Simulation summary

Hf₅Ru₆Sn (No. 71) was studied in r²SCAN, where its unit cell volume (Z = 2) equals 402.3 Å³ and its volume per atom equals 16.76 Å³.
Ir₂Al₉ (No. 14) was studied in PET-OMat-S (machine-learned potential), where its unit cell volume equals 362.4 Å³ and its number of formula units Z equals 2.